Simulation summary

tetragonal CaAu2Ge2 (#139) by r2SCAN -> Re(ε) at 633 nm -5.2, ε″(633 nm) 6.2
tetragonal Hf2PdAl8 (#123) by r2SCAN -> Re(ε) at 633 nm -0.56, ε″(633 nm) 18
orthorhombic Ti2Te (#63) by r2SCAN -> Re(ε) at 633 nm 1.2, ε″(633 nm) 21
hexagonal Hf5Ge3N (#193) by r2SCAN -> Re(ε) at 633 nm 8.7, ε″(633 nm) 16